Calculated properties

| Crystal | Symmetry | System | Functional | (0/+1) donor level above the valence band [eV] | (0/+1) donor level below the conduction band [eV] | (−1/0) acceptor level above the valence band [eV] | (−1/0) acceptor level below the conduction band [eV] |
|---|---|---|---|---|---|---|---|
| NiAs-type BaO | P6₃/mmc | nickel atom occupying a barium lattice site (Ni_Ba) | HSE06 | 0.76 | 3.04 | 2.23 | 1.57 |